First-principles data

When Sc3TiNi2 (Fd-3m) is calculated with r²SCAN, the volume is 17.3 Å³/atom.
When Pb2ZrTiO6 (I4mm) is calculated with r²SCAN, the volume is 13.6 Å³/atom.
When SbTi₂ (I4/mmm, #139) is calculated with GGA-PBE, the volume is 19.0 Å³/atom.
We ran GGA-PBE on Ba₂BiO (I4/m, #87) and found that its volume is 34.1 Å³/atom.
When Hg₃O₆U (R3̄, #148) is calculated with r²SCAN+rVV10, the volume is 15.7 Å³/atom.
When CsF₆NaSi (P4/nmm, #129) is calculated with r²SCAN, the volume is 16.7 Å³/atom.
When β-InSe (P63/mmc) is calculated with r²SCAN+rVV10, the volume is 29.6 Å³/atom.
When AlBP₂ (P3m1, #156) is calculated with DFT-LDA, the volume is 15.4 Å³/atom.
When BrO₃Rb (R3m, #160) is calculated with MACE-MPA-0 (machine-learned potential) (remark: doubtful: it relaxed to a cell whose proportions differ from the given one's by over 8%), the volume is 20.5 Å³/atom.
When C₂SiTa (P6₃mc, #186) is calculated with GGA-PBE, the volume is 12.4 Å³/atom.
When TeF5 (P1) is calculated with r²SCAN+D4, the volume is 15.9 Å³/atom.
We ran r²SCAN on NiTi3Te6 (P-31c) and found that its volume is 24.6 Å³/atom.